Computed values

| formula | symmetry | method | result |
|---|---|---|---|
| tetragonal Ag2MnAlTe4 | #82 | r²SCAN+rVV10 | mean Bader basin volume (Ag) 24.7 Å³; mean Bader basin volume (Mn) 16.7 Å³; mean Bader basin volume (Al) 8.6 Å³; mean Bader basin volume (Te) 42.0 Å³ |
| monoclinic SnTa2O6 | #12 | r²SCAN | mean Bader basin volume (Sn) 19.8 Å³; mean Bader basin volume (Ta) 9.7 Å³; mean Bader basin volume (O) 15.2 Å³ |
| monoclinic TaSb2 | #12 | r²SCAN | mean Bader basin volume (Ta) 16.3 Å³; mean Bader basin volume (Sb) 26.0 Å³ |
| Sn4Se3S2 | C2/m | r²SCAN+rVV10 | mean Bader basin volume (Sn) 20.9 Å³; mean Bader basin volume (Se) 30.6 Å³; mean Bader basin volume (S) 30.7 Å³ |
| orthorhombic CaAg5Ga2 | #71 | r²SCAN | mean Bader basin volume (Ca) 15.1 Å³; mean Bader basin volume (Ag) 20.9 Å³; mean Bader basin volume (Ga) 18.2 Å³ |
| cubic Ba4SrBi3O12 | #229 | r²SCAN | mean Bader basin volume (Ba) 24.8 Å³; mean Bader basin volume (Sr) 14.4 Å³; mean Bader basin volume (Bi) 12.9 Å³; mean Bader basin volume (O) 15.0 Å³ |
| monoclinic ordered K0.5Li1.5USe3 | #12 | r²SCAN+rVV10 | mean Bader basin volume (K) 20.1 Å³; mean Bader basin volume (Li) 4.3 Å³; mean Bader basin volume (U) 21.0 Å³; mean Bader basin volume (Se) 38.4 Å³ |
| Cs2CdTiS4 | Fddd | r²SCAN+rVV10 | mean Bader basin volume (Cs) 39.7 Å³; mean Bader basin volume (Cd) 19.9 Å³; mean Bader basin volume (Ti) 10.0 Å³; mean Bader basin volume (S) 35.9 Å³ |